When Ru2Sr2Ge2N (C2/m) is calculated with r2SCAN meta-GGA, the plasma frequency ω_p is 3.32 eV, the Fermi velocity v_F (rms) is 4.73 ×10⁵ m/s, the product of electrical resistivity ρ and carrier mean free path λ is 23.2 ×10⁻¹⁶ Ω m², the lowest plasma frequency ω_p is 1.87 eV, the maximum plasma frequency is 4.63 eV and the resistivity–mean free path product along the best axis is 12.5 ×10⁻¹⁶ Ω m².
When Zn4Au3Mn (C2/m) is calculated with r2SCAN meta-GGA, the magnitude of the Mn spin magnetic moment with spin-orbit coupling is 3.95 μ_B.